Simulation summary

Q: What does r2SCANh give for CsGdS4 [P4/nbm]?
A: The electronic band gap (r2SCANh hybrid meta-GGA) is 2.07 eV and the Eg,dir − Eg (r2SCANh) is 0.27 eV.

Q: What does r2SCANh give for Sr2BiFeO6 [P2_1/c, No. 14]?
A: The electronic band gap (r2SCANh hybrid meta-GGA) is 1.63 eV and the Eg,dir − Eg (r2SCANh) is 0.11 eV.